Crystal & Functional & Remark & Result \\
\hline
bilayer NbS$_2$Br$_2$ & r2SCAN+rVV10 & this method failed a lab check: normal stiffness & layer-breathing force constant per unit area (K$_z$) 42.5 GPa/nm \\
bilayer WSSe & r2SCAN+rVV10 & - & layer-breathing force constant per unit area (K$_z$) 73.0 GPa/nm; k$_s$ 24.5 GPa/nm; vertical distance between the layers' facing surface atoms 3.196 angstrom \\